First-principles data

Task: estimate the rVV10 result for orthorhombic perovskite lanthanum scandate.
Answer: unit-cell volume (Z = 4) 273.2 Å³

Q: What does DFT-PBEsol give for Na₂HfF₆ (sodium hexafluorohafnate) in P3̄1m (remark: doubtful)?
A: The unit cell volume (9 atoms) is 124.6 Å³.

Task: estimate the DFT (r2SCAN) result for Ca₃AuAl₃Ge₂ in P6̄2m.
Answer: volume of the conventional unit cell (9 atoms) 185.8 Å³

Task: estimate the DFT (r2SCAN) result for Ca₄Mg₁₂ZrAl₁₂ in I4̄3m.
Answer: cell volume 1195 Å³ and number of atoms in the cell 58